Crystal; Space group; Theory; Remark; Result
Sc3CoGa2; P4/mmm; r2SCAN; -; "maximum on-site magnetic moment 1.50 μB; μ_0M_s 0.00 T; absolute spin polarisation at the Fermi level 0.00 %; energy gain of the FM state over the most stable alternative spin configuration -9 meV per magnetic atom"
orthorhombic C3 Ga2 Hf2 In1 Mn4; Cmcm; r2SCAN; -; "maximum on-site magnetic moment 2.62 μB; μ_0M_s 0.00 T; absolute spin polarisation at the Fermi level 0.00 %; energy gain of the FM state over the most stable alternative spin configuration -20 meV per magnetic atom"
triclinic Fe1 O6 Rh1 S1; P1; r2SCAN+U+rVV10; -; "maximum on-site magnetic moment 3.95 μB; μ_0M_s 0.00 T; energy gain of the FM state over the most stable alternative spin configuration -27 meV per magnetic atom"
monoclinic C3 Cr2 Hf2; C2/m; r2SCAN; -; "maximum on-site magnetic moment 1.23 μB; μ_0M_s 0.00 T; absolute spin polarisation at the Fermi level 0.00 %; energy gain of the FM state over the most stable alternative spin configuration -30 meV per magnetic atom"
monoclinic Cu14 Ni2 Te15; Pm; r2SCAN; -; "maximum on-site magnetic moment 0.66 μB; μ_0M_s 0.00 T; absolute spin polarisation at the Fermi level 0.00 %; energy gain of the FM state over the most stable alternative spin configuration -6 meV per magnetic atom"
K4LiSn2N3; P21; r2SCAN; -; "maximum on-site magnetic moment 0.33 μB; μ_0M_s 0.00 T; energy gain of the FM state over the most stable alternative spin configuration -56 meV per magnetic atom"
tetragonal Al8 Fe3 Mn1; P4₂/mnm; PBEsol; the magnetic order is undecided; "maximum on-site magnetic moment 1.01 μB; μ_0M_s 0.00 T; absolute spin polarisation at the Fermi level 0.00 %; energy gain of the FM state over the most stable alternative spin configuration -2 meV per magnetic atom"
monoclinic MnSb₂S₄; -; r2SCAN+rVV10; -; "maximum on-site magnetic moment 4.31 μB; μ_0M_s 0.00 T; energy gain of the FM state over the most stable alternative spin configuration -15 meV per magnetic atom"